DFT results

cubic AlBiO$_{3}$ by r2SCAN meta-GGA -> cell volume 53.04 Å³, number of formula units Z 1
Na$_{2}$LiN$_{3}$O$_{6}$ (Imm2, no. 44) by DFT (PBE) -> cell volume V 309.4 Å³, number of formula units Z 2
CoCrP$_{2}$ (Pmc2$_{1}$, no. 26) by r2SCAN+rVV10 -> conventional cell volume 94.48 Å³, number of formula units Z 2
Fe$_{2}$CoPd (Cmmm, no. 65) by DFT (PBEsol) -> unit-cell volume (Z = 2) 96.93 Å³, volume per atom 12.12 Å³
AuGaBi2 (P3m1) by DFT (PBE) -> cell volume (4 atoms) 132.5 Å³
BAl$_{3}$Sb$_{2}$As$_{2}$ (Amm2, no. 38) by DFT (PBEsol) -> cell volume (16 atoms) 371.9 Å³
Eu$_{2}$CrMnAs$_{4}$ (Imm2, no. 44) by DFT (PBE) -> cell volume V 333.0 Å³, number of atoms in the cell 16
Ag3Sn5P6 (I-43m) by r2SCAN meta-GGA -> unit-cell volume 1304 Å³, number of formula units Z 4, volume per atom 23.28 Å³
Zr$_{4}$O$_{2}$SbS (P-6m2, no. 187) by r2SCAN+SOC -> unit cell volume 129.9 Å³, number of formula units Z 1
Ni$_{2}$Pd$_{11}$InTe$_{4}$ (P4/mmm, no. 123) by DFT (PBEsol) -> unit-cell volume 317.5 Å³, number of formula units Z 1, volume per atom 17.64 Å³
NbZrTa$_{2}$Si$_{2}$ (I4mm, no. 107) by HSE06 hybrid DFT -> unit cell volume (Z = 2) 207.8 Å³, volume per atom 17.32 Å³
CoCu (Pmmn, no. 59) by PET-OMat-S (machine-learned potential) -> volume of the unit cell 45.34 Å³, number of formula units Z 2